compound & symmetry & theory & remark & result \\
\hline
cubic scandium nitride & No. 225 & DFT (PBEsol) & - & volume of the conventional unit cell 89.07 Å³; number of atoms in the cell 8 \\
orthorhombic Ta₃Fe₂Si₃ & No. 63 & DFT (PBE) & - & volume of the conventional unit cell (Z = 4) 446.1 Å³; volume per atom 13.94 Å³ \\
D019 MoIr₃ & - & r2SCAN meta-GGA & - & volume of the conventional unit cell 115.0 Å³; number of atoms in the cell 8; volume per atom 14.38 Å³ \\
FeNiB & Ima2 & DFT (PBEsol) & - & volume of the conventional unit cell (12 atoms) 103.6 Å³; volume per atom 8.630 Å³ \\
orthorhombic Ti₂CN & No. 65 & r2SCAN meta-GGA & - & volume of the conventional unit cell 235.8 Å³; number of formula units Z 6 \\
orthorhombic AlGe₅ & No. 63 & r2SCAN meta-GGA & - & volume of the conventional unit cell (Z = 16) 2124 Å³; volume per atom 22.12 Å³ \\
cubic Fe₂₀Ga₃B₆ & No. 225 & r2SCAN meta-GGA & - & volume of the conventional unit cell 1235 Å³; number of atoms in the cell 116 \\
Sr3CoC3PN2 & Pm & HSE06 hybrid DFT & - & volume of the conventional unit cell (Z = 2) 384.0 Å³ \\
orthorhombic TaWCo₄ & No. 65 & PET-OMat-S (machine-learned potential) & - & volume of the conventional unit cell (12 atoms) 153.8 Å³ \\
tetragonal CaNiRuSi₂ & No. 119 & r2SCAN meta-GGA & - & volume of the conventional unit cell (Z = 2) 159.1 Å³ \\
orthorhombic TiGeO₄ & No. 65 & r2SCAN+U & - & volume of the conventional unit cell 118.8 Å³; number of formula units Z 2 \\
tetragonal TaBiO₅ & No. 85 & optB88-vdW & - & volume of the conventional unit cell 195.9 Å³; number of atoms in the cell 14 \\
tetragonal Mn₂CdGe & No. 107 & r2SCAN+rVV10 & doubtful: the cells may be in different spin or electronic states, so their differences needn't come from the stated change & volume of the conventional unit cell 116.9 Å³; number of formula units Z 2 \\
orthorhombic Ba₂La₂AgAuSe₂Te₄ & No. 38 & DFT (PBEsol) & - & volume of the conventional unit cell (24 atoms) 732.6 Å³; volume per atom 30.53 Å³ \\
GaAlNAs & Pmm2 & r2SCAN meta-GGA & - & volume of the conventional unit cell 64.16 Å³; number of formula units Z 1 \\
CaY4Sb4Te & I4/mmm & r2SCAN meta-GGA & - & volume of the conventional unit cell 607.8 Å³; number of atoms in the cell 20 \\
rhombohedral Li₂BaMg₂Si₂ & No. 166 & r2SCAN+rVV10 & - & volume of the conventional unit cell (hexagonal axes) 468.9 Å³; number of formula units Z 3; volume per atom 22.33 Å³ \\
monoclinic Ba₂SiSSe₃ & No. 11 & SevenNet-l3i5+D3(BJ) (machine-learned potential) & - & volume of the conventional unit cell (14 atoms) 403.5 Å³ \\
tetragonal ZnInGaSe₄ & No. 82 & r2SCAN meta-GGA & - & volume of the conventional unit cell 359.7 Å³; number of atoms in the cell 14 \\
K2PtC2 & P-3m1 & r2SCAN meta-GGA & - & volume of the conventional unit cell 118.8 Å³; number of atoms in the cell 5 \\
tetragonal V₄Co₅P₅ & No. 82 & PET-OMat-S (machine-learned potential) & - & volume of the conventional unit cell 373.3 Å³; number of formula units Z 2 \\
rhombohedral Na₃Tl₃PuBr₈ & No. 166 & r2SCAN+U & - & volume of the conventional unit cell (hexagonal axes, Z = 3) 1520 Å³ \\
trigonal SbBP₂ & No. 156 & revPBE & - & volume of the conventional unit cell 85.62 Å³; number of atoms in the cell 4 \\
rhombohedral FeCrF₆ & No. 148 & PBE0 & - & volume of the conventional unit cell (hexagonal axes) 309.8 Å³; number of formula units Z 3 \\